Simulation summary

r2SCAN+rVV10 run on Sc2Au3P4 [P4/mmm] finished: formation energy = -0.53 eV per atom
DFT-r2SCAN run on AlGa6Ag2 [No. 146] finished: formation energy = 0.10 eV per atom
DFT-r2SCAN run on IrScGe [No. 189] finished: formation energy = -1.03 eV per atom
WC run on GaZn2LiO4 [No. 121] (remark: doubtful: it includes the strain energy of another functional's geometry) finished: formation energy = -1.82 eV per atom
DFT-r2SCAN run on Au2CuSn [R3m] finished: formation energy = 0.00 eV per atom
DFT-r2SCAN run on AuCuBaP [No. 129] finished: formation energy = -0.69 eV per atom
DFT-r2SCAN run on Ga3AuPd2Mg3 [No. 189] finished: formation energy = -0.51 eV per atom
rVV10 run on PbCdTe2 [P3m1] finished: formation energy = -0.29 eV per atom
SevenNet-0 (machine-learned potential) run on Pb3Nb2TiMg6 [No. 12] finished: formation energy = 0.15 eV per atom
rev-vdW-DF2 run on Sn2Cd2La3 [No. 71] (remark: doubtful: it includes the strain energy of another functional's geometry) finished: formation energy = -0.59 eV per atom
DFT-r2SCAN run on Hf3Pd2PtAl3 [P-6] finished: formation energy = -0.89 eV per atom
DFT-r2SCAN run on BaMgAsO4F [C2/c] finished: formation energy = -2.73 eV per atom
r2SCAN+rVV10 run on CaSr4S5 [No. 139] finished: formation energy = -2.47 eV per atom
MACE-MPA-0 (machine-learned potential) run on AlRu4Ti5 [No. 123] finished: formation energy = -0.67 eV per atom
r2SCAN+rVV10 run on Cd3TeS2 [No. 43] finished: formation energy = -0.67 eV per atom
r2SCAN+rVV10 run on La2SiN2S2 [No. 4] finished: formation energy = -1.81 eV per atom
PET-MAD-S 1.6 (machine-learned potential) run on PbCd2SnS4 [Pmmm] finished: formation energy = -0.60 eV per atom
r2SCAN+rVV10 run on C16H6O8Pb2 [No. 12] finished: formation energy = -0.53 eV per atom
DFT-r2SCAN run on RuTiC [No. 189] finished: formation energy = -0.33 eV per atom
PET-OMat-S (machine-learned potential) run on GaFe3Ge2 [No. 191] finished: formation energy = -0.18 eV per atom
DFT-HSE06 run on In5PAs4 [No. 160] finished: formation energy = -0.35 eV per atom
r2SCAN+rVV10 run on ZrAg2Br6 [No. 148] finished: formation energy = -1.07 eV per atom
DFT-r2SCAN run on GaIn4Ru20Sc15 [No. 87] finished: formation energy = -0.47 eV per atom
DFT-r2SCAN run on Ag6Au2P [No. 71] finished: formation energy = 0.05 eV per atom
DFT-r2SCAN run on Nb2ZrC2 [No. 166] finished: formation energy = -0.75 eV per atom
DFT-HSE06 run on GaAgSeS [No. 115], (2+2) SL finished: formation energy = -0.57 eV per atom
DFT-PBEsol run on K2HgSiSSe3 [Cm] finished: formation energy = -0.74 eV per atom
r2SCAN+rVV10 run on CdCaK2Sb2 [No. 26] finished: formation energy = -0.75 eV per atom
DFT-r2SCAN run on MnMg2BiO6 [No. 146] finished: formation energy = -2.06 eV per atom
DFT-r2SCAN run on YRh2B2C [I4/mmm] finished: formation energy = -0.70 eV per atom
DFT (LDA) run on PtCo2Mo [No. 139] (remark: doubtful: it includes the strain energy of another functional's geometry) finished: formation energy = -0.01 eV per atom
r2SCAN+rVV10 run on C12H13O9Rb [P-1] finished: formation energy = -0.68 eV per atom